Simulation summary

## Hf2Bi in C2/m
r2SCAN meta-GGA results
bulk modulus: 103 GPa

## Zn$_{3}$GaAlSe$_{6}$ (zinc gallium aluminum selenide) in R3, Zn vacancy (V$_\text{Zn}$), in the growth limit that most favours this defect
r2SCAN with HSE06 band edges results
formation energy with Fermi level at valence band top (charge +4): 2.25 eV
formation energy with Fermi level at valence band top (charge +3): 1.51 eV
formation energy with Fermi level at valence band top (charge +2): 1.33 eV
formation energy with Fermi level at valence band top (charge 0): 1.36 eV
formation energy with Fermi level at valence band top (charge -1): 2.10 eV
formation energy with Fermi level at valence band top (charge -2): 3.57 eV

## MgSc$_{7}$S$_{8}$ (magnesium scandium sulfide) in Fm-3m
r2SCAN meta-GGA results
shear modulus: 57 GPa
Young's modulus: 144 GPa

## Bi$_{3}$Ga$_{5}$O$_{12}$ (bismuth gallium oxide) in Ia-3d, Bi interstitial (Bi$_\text{i}$)
HSE06 hybrid DFT results
remark: further charges may be stable
transition level above valence band (+3/+1): 2.61 eV
transition level below conduction band (+3/+1): 1.80 eV
transition level above valence band (+1/-1): 3.29 eV

## Ba$_{2}$Au$_{3}$Sb (barium gold antimonide) in Fmmm
r2SCAN meta-GGA results
theoretical band gap with spin-orbit coupling: 0.00 eV

## Ba$_{7}$SeS$_{5}$ in Cmcm
r2SCAN+rVV10 results
electrons per atom (filled shells, Ba 5p): 6.0
band centre from the Fermi level (filled shells, Ba 5p): -14.55 eV
electrons per atom (filled shells, Se 4p): 5.4
band centre from the Fermi level (filled shells, Se 4p): -3.82 eV
electrons per atom (filled shells, S 3p): 5.4
band centre from the Fermi level (filled shells, S 3p): -3.78 eV

## Ba$_{3}$ScP$_{3}$ (barium scandium phosphide) in P2$_{1}$/c
r2SCAN+rVV10 results
volume: 32.7 Å³/atom

## scheelite-type yttrium orthovanadate in I4$_{1}$/a, vanadium vacancy (Vac$_\text{V}$), in the growth limit that most favours this defect
r2SCAN with HSE06 band edges results
formation energy with Fermi level at valence band top (charge -3): 14.15 eV
formation energy with Fermi level at valence band top (charge -4): 17.56 eV
formation energy with Fermi level at valence band top (charge -5): 20.44 eV

## Mg$_{4}$PtCu intermetallic in I422
r2SCAN meta-GGA results
nearest neighbours (Pt–Cu): 2.65 Å
nearest neighbours (Mg–Pt): 2.72 Å

## Pd$_{2}$Cu$_{5}$Au intermetallic in I4/mmm
r2SCAN meta-GGA results
electrons per atom (filled shells, Pd 4d): 9.5
band centre from the Fermi level (filled shells, Pd 4d): -2.77 eV
electrons per atom (filled shells, Cu 3d): 9.8
band centre from the Fermi level (filled shells, Cu 3d): -2.37 eV
electrons per atom (filled shells, Au 5d): 9.7
band centre from the Fermi level (filled shells, Au 5d): -4.97 eV

## Gd2Cl3 in C2/m
r2SCAN+rVV10 results
bulk modulus: 33 GPa

## COTe in R3m
TASK results
hole mass (harmonic mean over directions): 2.087 m_e

## La2CrNi3As4 in P-4m2
r2SCAN meta-GGA results
bulk modulus: 110 GPa

## KF·2H$_{2}$O in Pmc2$_{1}$
r2SCAN+SOC results
valence spin splitting: 0.00 meV
conduction spin splitting: 0.00 meV

## ordered K$_{1.5}$Li$_{1.5}$P in R-3m
GAM results
remark: doubtful: it includes the strain energy of another functional's geometry
energy of formation: -0.16 eV/atom

## CoPt$_{3}$Si$_{8}$ (cobalt platinum silicide) in Pm-3m
DFT-LDA results
energy of formation: -0.55 eV/atom

## Sr2Ni2Ge in C2/c
r2SCAN meta-GGA results
plasma frequency: 2.31 eV
rms Fermi velocity: 2.63 ×10⁵ m/s
resistivity times mean free path: 26.9 ×10⁻¹⁶ Ω m²
lowest plasma frequency: 1.32 eV
highest plasma frequency: 3.51 eV
resistivity times mean free path along best axis: 12.6 ×10⁻¹⁶ Ω m²

## zincblende magnesium selenide, Se interstitial (Se$_\text{i}$)
HSE06 hybrid DFT results
transition level above valence band (+2/+1): 0.38 eV
transition level below conduction band (+2/+1): 3.29 eV
transition level above valence band (+1/0): 0.61 eV
transition level below conduction band (+1/0): 3.05 eV
transition level above valence band (0/-2): 3.51 eV
transition level below conduction band (0/-2): 0.15 eV

## La$_{2}$Ir$_{4}$InSb$_{3}$ (lanthanum iridium indium antimonide) in P-4m2
r2SCAN meta-GGA results
colour CIELAB (L*): 73
colour CIELAB (a*): -3
colour CIELAB (b*): 1
colour CIELAB (C*): 3

## SrYAlSe$_{4}$ (strontium yttrium aluminum selenide) in P2$_{1}$/m
r2SCAN+rVV10 results
field gradient Vzz (Sr): -3.62 ×10²¹ V/m²
field gradient's asymmetry (Sr): 0.58
quadrupole coupling size (Sr): 26.7 MHz
highest NQR line (Sr): 4.33 MHz
field gradient Vzz (Y): 6.93 ×10²¹ V/m²
field gradient's asymmetry (Y): 0.71

## K$_{2}$TiSb$_{2}$Se$_{6}$ in C2/m
HSE06 hybrid DFT results
theoretical band gap: 0.99 eV

## Y$_{2}$Au intermetallic in Pnma
r2SCAN meta-GGA results
states at Fermi level with spin-orbit coupling: 0.75 per eV per atom

## GaAl$_{4}$P$_{2}$As$_{3}$ in I-4m2, ε_[110] = +1.5%, uniaxial
r2SCAN meta-GGA results
volume: 22.0 Å³/atom

## Ga$_{2}$Te$_{5}$(121)/GaAs(100) heterostructure, fit 4
r2SCAN+rVV10 with HSE06 band edges results
valence offset (film less substrate): -0.466 eV
conduction offset (film less substrate): -0.277 eV